DFT results

Task: estimate the learned potential, on a structure that it relaxed and DFT didn't result for the (001) surface of K9Ca3Rh4Si4 (space group P4/mmm).
Answer: machine-learning force field (MLFF) adsorption energy ΔE_ads of H at a geometry relaxed only with the MLFF -0.14 eV, E_ads of CO (MLIP energy and geometry, no DFT relaxation) -1.05 eV and MLIP-predicted ΔE_H* − ΔE_CO* on a structure relaxed with the MLIP only 0.91 eV

Q: What does learned potential, on a structure that it relaxed and DFT didn't give for a (011)-oriented MnP-type RuAs surface?
A: The machine-learning force field (MLFF) adsorption energy ΔE_ads of H at a geometry relaxed only with the MLFF is -0.19 eV, the machine-learning force field (MLFF) adsorption energy ΔE_ads of O at a geometry relaxed only with the MLFF is 1.22 eV and the ΔE_H* − ΔE_O* (ML potential, geometry relaxed by the same potential and not by DFT) is -1.41 eV.